CuMg(SeO₄)₂ (space group P2₁/c) by r2SCAN → total spin moment per formula unit 0.00 μB
V-Mn-Al compound V₂Mn₃Al (space group P3̄m1) by LDA (remark: the magnetic order is undecided) → total spin moment per formula unit 1.47 μB